| Formula | Symmetry | Case | Functional | Remark | Result |
|---|---|---|---|---|---|
| TiSnO4 | I41md | electrons | r2SCAN + SOC | - | highest power factor over relaxation time (300 K) 4.7 ×10¹⁰ W/(m K² s); highest power factor over relaxation time (600 K) 13 ×10¹⁰ W/(m K² s); highest power factor over relaxation time (900 K) 23 ×10¹⁰ W/(m K² s) |
| B6GaO18ScSr6 | R-3 | positive charge carriers (holes) | r2SCAN + SOC | The holes are so heavy that they may hop rather than move in bands, which the calculation assumes | highest power factor over relaxation time (300 K) 6.0 ×10¹⁰ W/(m K² s); highest power factor over relaxation time (600 K) 6.1 ×10¹⁰ W/(m K² s); highest power factor over relaxation time (900 K) 5.6 ×10¹⁰ W/(m K² s) |
| F6InScSn | P3m1 | CB electrons | r2SCAN + SOC | - | highest power factor over relaxation time (with a coefficient of at least 100 microvolt per K, 300 K) 9.7 ×10¹⁰ W/(m K² s) |
| AgAuF4 | I4/mcm | CB electrons | r2SCAN + SOC | The undoped crystal's own electrons and holes change the coefficient by 10 μV/K or more up to 10¹⁸ per cm³ at 900 K, and the second set's often at heavier doping and lower temperature too. Those values hang on the gap, and on giving electrons and holes the same relaxation time. r2SCAN usually makes a gap too narrow. HSE06 gives these bands a gap of 2.66 eV | highest power factor over relaxation time (300 K) 12 ×10¹⁰ W/(m K² s); highest power factor over relaxation time (600 K) 25 ×10¹⁰ W/(m K² s); highest power factor over relaxation time (900 K) 28 ×10¹⁰ W/(m K² s) |
| CdC2O4 | P21/c | holes | HSE06 + SOC | - | highest power factor over relaxation time (300 K) 26 ×10¹⁰ W/(m K² s); highest power factor over relaxation time (600 K) 45 ×10¹⁰ W/(m K² s); highest power factor over relaxation time (900 K) 55 ×10¹⁰ W/(m K² s) |
| MoNTa | P4/nmm | positive charge carriers (holes) | HSE06 + SOC | - | highest power factor over relaxation time (300 K) 0.30 ×10¹⁰ W/(m K² s); highest power factor over relaxation time (600 K) 2.0 ×10¹⁰ W/(m K² s); highest power factor over relaxation time (900 K) 4.9 ×10¹⁰ W/(m K² s) |
| TiPtSi | F-43m | holes | r2SCAN + SOC | The undoped crystal's own electrons and holes change the coefficient by 10 μV/K or more up to 10¹⁹ per cm³ at 900 K, and the second set's often at heavier doping and lower temperature too. Those values hang on the gap, and on giving electrons and holes the same relaxation time. HSE06 gives these bands a gap of 1.55 eV | highest power factor over relaxation time (300 K) 12 ×10¹⁰ W/(m K² s); highest power factor over relaxation time (600 K) 33 ×10¹⁰ W/(m K² s); highest power factor over relaxation time (900 K) 58 ×10¹⁰ W/(m K² s) |
| KLuS2 | R-3m | CB electrons | HSE06 + SOC | - | highest power factor over relaxation time (300 K) 13 ×10¹⁰ W/(m K² s); highest power factor over relaxation time (600 K) 35 ×10¹⁰ W/(m K² s); highest power factor over relaxation time (900 K) 63 ×10¹⁰ W/(m K² s) |
| orthorhombic SiP | Cmc21 | electrons | HSE06 + SOC | - | highest power factor over relaxation time (300 K) 26 ×10¹⁰ W/(m K² s); highest power factor over relaxation time (600 K) 62 ×10¹⁰ W/(m K² s); highest power factor over relaxation time (900 K) 93 ×10¹⁰ W/(m K² s) |
| chalcopyrite ZnSiAs2 | I-42d | electrons | r2SCAN + SOC | - | highest power factor over relaxation time (with a coefficient of at least 100 microvolt per K, 300 K) 14 ×10¹⁰ W/(m K² s); highest power factor over relaxation time (with a coefficient of at least 100 microvolt per K, 600 K) 61 ×10¹⁰ W/(m K² s) |
| FeTiTe | F-43m | holes | r2SCAN + SOC | The undoped crystal's own electrons and holes change the coefficient by 10 μV/K or more up to 10¹⁸ per cm³ at 900 K, and the second set's often at heavier doping and lower temperature too. Those values hang on the gap, and on giving electrons and holes the same relaxation time. r2SCAN usually makes a gap too narrow | highest power factor over relaxation time (300 K) 35 ×10¹⁰ W/(m K² s); highest power factor over relaxation time (600 K) 81 ×10¹⁰ W/(m K² s); highest power factor over relaxation time (900 K) 110 ×10¹⁰ W/(m K² s) |
| alpha-BaO8P2Sn | - | positive charge carriers (holes) | HSE06 + SOC | - | highest power factor over relaxation time (300 K) 13 ×10¹⁰ W/(m K² s); highest power factor over relaxation time (600 K) 24 ×10¹⁰ W/(m K² s); highest power factor over relaxation time (900 K) 29 ×10¹⁰ W/(m K² s) |
| CaFe2O4-type BaLa2O4 | - | positive charge carriers (holes) | r2SCAN + SOC | - | highest power factor over relaxation time (900 K) 13 ×10¹⁰ W/(m K² s) |
| As2Ba2Ge | P21/c | CB electrons | HSE06 + SOC | - | highest power factor over relaxation time (300 K) 13 ×10¹⁰ W/(m K² s); highest power factor over relaxation time (600 K) 25 ×10¹⁰ W/(m K² s); highest power factor over relaxation time (900 K) 33 ×10¹⁰ W/(m K² s) |
| Cd(CH4N2S)2(SCN)2·2H2O | P-1 | positive charge carriers (holes) | HSE06 + SOC | The holes are so heavy that they may hop rather than move in bands, which the calculation assumes | highest power factor over relaxation time (300 K) 5.0 ×10¹⁰ W/(m K² s); highest power factor over relaxation time (600 K) 3.9 ×10¹⁰ W/(m K² s); highest power factor over relaxation time (900 K) 3.3 ×10¹⁰ W/(m K² s) |
| S2Sb | C2/m | CB electrons | HSE06 + SOC | - | highest power factor over relaxation time (with a coefficient of at least 100 microvolt per K, 300 K) 11 ×10¹⁰ W/(m K² s) |